Calculated properties

Within r²SCAN+rVV10, Ba5CrN5 (C2/m) (remark: without LO-TO splitting) is found to have a highest zone-center phonon of 844 cm-1.

Within r²SCAN, As3 F1 O12 Sr5 (P63/m) (remark: without LO-TO splitting) is found to have a highest zone-center phonon of 876 cm-1.